DFT results

At the r2SCAN+U level, MnGeF4 [C2/c] shows a calculated bandgap of 3.23 eV.